Calculated properties

RbGdO2 (space group R-3m) / r²SCAN / isochoric heat capacity (50 K): 25.2 J/(mol K) / isochoric heat capacity (100 K): 50.8 J/(mol K) / isochoric heat capacity (200 K): 78.0 J/(mol K) / isochoric heat capacity (298 K): 88.4 J/(mol K) / isochoric heat capacity (600 K): 96.8 J/(mol K) / isochoric heat capacity (1000 K): 98.8 J/(mol K)
Zn₂P₂Se₆ (space group R3̄, no. 148) / r2SCAN+rVV10 / isochoric heat capacity (50 K): 91 J/(mol K) / isochoric heat capacity (100 K): 161 J/(mol K) / isochoric heat capacity (200 K): 211 J/(mol K) / isochoric heat capacity (298 K): 229 J/(mol K) / isochoric heat capacity (600 K): 244 J/(mol K) / isochoric heat capacity (1000 K): 247 J/(mol K)
MnLiK₂O₄ (space group C2/m, no. 12) / r2SCAN+U / isochoric heat capacity (50 K): 38.4 J/(mol K) / isochoric heat capacity (100 K): 84.8 J/(mol K) / isochoric heat capacity (200 K): 133.6 J/(mol K) / isochoric heat capacity (298 K): 158.4 J/(mol K) / isochoric heat capacity (600 K): 185.6 J/(mol K) / isochoric heat capacity (1000 K): 194.4 J/(mol K)
KBrF₄ (space group I4/mcm, no. 140) / r²SCAN / isochoric heat capacity (50 K): 44.4 J/(mol K) / isochoric heat capacity (100 K): 83.4 J/(mol K) / isochoric heat capacity (200 K): 118.8 J/(mol K) / isochoric heat capacity (298 K): 132.6 J/(mol K) / isochoric heat capacity (600 K): 144.6 J/(mol K) / isochoric heat capacity (1000 K): 147.6 J/(mol K)